Simulation summary

stannite Cu2ZnSiTe4 by HSE06 -> birefringence at 248 nm from the HSE06 band structure 0.089, refractive index n at 248 nm from the HSE06 band structure 2.76